Calculated properties

Crystal; Method; Remark; ΦBn [eV]; ΦBp [eV]
Os on AlAs(110); r2SCAN with HSE06 band edges; "this method failed a lab check: a barrier's change between two contacts on one III–V crystal; this method failed a lab check: a barrier's change between two nitrides or other such compounds on Si or Ge"; 0.887; 1.11
film of C2/m CuAl (11-2) on I-42d CuInTe2 (110); r2SCAN+rVV10 with HSE06 band edges; this method failed a lab check: a barrier's change between two metals on one substrate; 0.30; 0.53
film of Cmcm ScGe (010) on Im-3 IrP3 (110); r2SCAN+rVV10 with HSE06 band edges; this method failed a lab check: a barrier's change between two metals on one substrate; 1.01; -0.310
NbAl3/3C-SiC (110); r2SCAN with HSE06 band edges; this method failed its lab check; 0.45; 1.77